Calculated properties

We ran r²SCAN+rVV10 on SnTlI3 in Cmcm, #63 and found that its cell volume V (Z = 4) is 788.0 Å³.
When rhombohedral Ni$_3$S$_2$ is calculated with DFT-r2SCAN, the volume of the conventional unit cell (hexagonal axes) is 197.0 Å³ and the number of formula units Z is 3.
We ran DFT-r2SCAN on LaAuPH in P3m1, No. 156 and found that its cell volume is 71.10 Å³ and its number of atoms in the cell is 4.
When ordered RuSn$_{0.75}$Si$_{0.25}$ in R3, No. 146 is calculated with PET-OMat-S (machine-learned potential), the volume of the conventional unit cell (hexagonal axes) is 397.4 Å³, the number of atoms in the cell is 24 and the volume per atom is 16.56 Å³.
We ran HSEsol on LiMg$_7$Hg$_{23}$BS$_{32}$ in Cm, No. 8 and found that its cell volume V (128 atoms) is 3030 Å³.
When Fe$_3$PtN in Pm$\bar{3}$m, No. 221 is calculated with DFT-PBEsol, the cell volume V is 54.92 Å³, the number of formula units Z is 1 and the volume per atom is 10.98 Å³.
When AgBiS$_2$ in Amm2, No. 38 is calculated with PET-OMat-S (machine-learned potential), the unit-cell volume is 187.7 Å³ and the number of formula units Z is 2.
We ran DFT-r2SCAN on Na2CuHgF8 in P-1 and found that its cell volume (12 atoms) is 159.0 Å³ and its volume per atom is 13.25 Å³.